DFT (r2SCAN) predicts that BaSiB2O6 [P1] has a magnetic moment of 0.00 μB per atom.
DFT (r2SCAN) predicts that Na15U2P3 [R-3m] (remark: the magnetic order is undecided) has a magnetic moment of 0.23 μB per atom.
r²SCAN+rVV10 gives NiSc2RuTe2 [I-42d] a magnetic moment of 0.00 μB per atom.
r²SCAN+rVV10 gives BaSrNH [R3m] a magnetic moment of 0.00 μB per atom.
r²SCAN+U gives K2BeCrF6 [I4/mmm] (remark: the magnetic order is undecided) a magnetic moment of 0.40 μB per atom.
r²SCAN+rVV10 predicts that Cs2CaSiTe4 [I-42m] has a magnetic moment of 0.00 μB per atom.
DFT (r2SCAN) gives TaVAl6 [Cmmm] a magnetic moment of 0.00 μB per atom.
DFT (r2SCAN) predicts that La6Pb2CN [Fm-3m] has a magnetic moment of 0.00 μB per atom.